Computed values

cubic CaScMgIn (F-43m) by r²SCAN => mean Bader charge (Ca) 1.25 e, mean Bader charge (Sc) 1.15 e, mean Bader charge (Mg) 0.00 e, mean Bader charge (In) -2.40 e
Rb2KAg3P2 (R-3m) by r²SCAN+rVV10 => shear modulus 10 GPa, Young's modulus 27 GPa
AuGeSiP3 (Cm) by r²SCAN => mean on site force constant (Au) 88 N/m, mean on site force constant (Ge) 193 N/m, mean on site force constant (Si) 209 N/m, mean on site force constant (P) 191 N/m
monoclinic ScSnF5·H2O (Cm) by HSE06 => theoretical band gap 5.02 eV
tetragonal Ag2InBS4 (I-4), at 300 K by r²SCAN => median free path (heat carriers) 3.7 nm, median speed (heat carriers) 1.3 km/s, median lifetime (heat carriers) 3.5 ps
trigonal Mn2Co (P-3m1) by r²SCAN => density 7.50 g/cm³, energy above competing phases 177 meV/atom, cohesive energy 3.78 eV/atom, states at Fermi level 0.67 per eV per atom
orthorhombic GaAlN2(010) slab (Pna2_1) by r²SCAN => surface energy 2.24 J/m²
hexagonal Hf5In (P-62m) by optB86b-vdW => formation energy -0.07 eV per atom